First-principles data

crystal, symmetry, method, energy of formation [eV/atom], measured
Ti2SnC MAX phase, -, vdW-DF-cx, -0.8, -
MoO2, Pnma, HSE06, -1.9, MoO2 (P21/c): formation enthalpy = -588.9 kJ/mol (298 K)